Calculated properties

- ScHfPd6 [Fm-3m], spin-orbit: if heavy: the bands' velocities (r2SCAN, with PBEsol's spin-orbit correction) plasma energy in r2SCAN 3.88 eV